Computed values

PBEsol+DMFT predicts that LaNiO2 in P4/mmm (at 15 GPa) has a highest long-lived on-site d-electron moment in the paramagnetic (PM) phase of 0.751 Bohr magnetons, a maximum equal-time d-shell moment of 1.080 Bohr magnetons and an effective mass enhancement of 10.11.